When V2Ru3Si2 (R3m, No. 160) is calculated with r²SCAN, the E_hull is 49 meV/atom, the energy of cohesion is 5.96 eV per atom, the DOS at the Fermi level is 0.03 per eV per atom, the band value of the electronic specific heat coefficient is 0.49 mJ/(mol K²) and the ρ is 7.89 g/cm³.
We ran r²SCAN on BaLa4Cu4FeO13 (P4/m, No. 83) and found that its E_hull is 0.0 meV/atom, its energy of cohesion is 5.65 eV per atom, its DOS at the Fermi level is 0.20 per eV per atom, its band value of the electronic specific heat coefficient is 10.8 mJ/(mol K²) and its ρ is 6.96 g/cm³.
When LaYFe4 (F-43m) is calculated with r²SCAN, the E_hull is 150 meV/atom, the energy of cohesion is 4.32 eV per atom, the DOS at the Fermi level is 0.79 per eV per atom, the band value of the electronic specific heat coefficient is 11.22 mJ/(mol K²) and the ρ is 7.27 g/cm³.
When Sc3Ni3Al (Cmcm) is calculated with r²SCAN, the E_hull is 29 meV/atom, the energy of cohesion is 4.76 eV per atom, the DOS at the Fermi level is 0.57 per eV per atom, the band value of the electronic specific heat coefficient is 9.38 mJ/(mol K²) and the ρ is 4.96 g/cm³.
When TeSe (I4/m, No. 87) is calculated with r2SCAN+rVV10, the E_hull is 134 meV/atom, the energy of cohesion is 2.48 eV per atom, the DOS at the Fermi level is 0.39 per eV per atom, the band value of the electronic specific heat coefficient is 1.86 mJ/(mol K²), the ρ is 5.80 g/cm³ and the spin-orbit-corrected formation energy per atom is 0.116 eV per atom.
We ran r²SCAN on YZrGe (P4/nmm) and found that its E_hull is 9 meV/atom, its energy of cohesion is 5.37 eV per atom, its DOS at the Fermi level is 0.67 per eV per atom, its band value of the electronic specific heat coefficient is 4.77 mJ/(mol K²) and its ρ is 6.03 g/cm³.
When Mg3Ag3Au2 (Pmmm, No. 47) is calculated with r²SCAN, the E_hull is 43 meV/atom, the energy of cohesion is 2.90 eV per atom, the DOS at the Fermi level is 0.27 per eV per atom, the band value of the electronic specific heat coefficient is 5.04 mJ/(mol K²), the ρ is 9.35 g/cm³ and the spin-orbit-corrected formation energy per atom is -0.331 eV per atom.
When Pt2Te3 (R-3c, No. 167) is calculated with r2SCAN+rVV10, the E_hull is 123 meV/atom, the energy of cohesion is 4.24 eV per atom, the DOS at the Fermi level is 0.45 per eV per atom, the band value of the electronic specific heat coefficient is 5.25 mJ/(mol K²), the ρ is 10.38 g/cm³ and the spin-orbit-corrected formation energy per atom is -0.253 eV per atom.